First-principles data

| Compound | Space group | Case | Theory | Result |
|---|---|---|---|---|
| Rh$_{2}$AuGe$_{4}$ | R-3m, rhombohedral | - | DFT-r2SCAN | density of states at the Fermi level 0.41 per eV per atom |
| BiGaO$_{3}$ | Pcca, orthorhombic | (010) face | DFT-r2SCAN | surface energy 0.59 J m⁻² |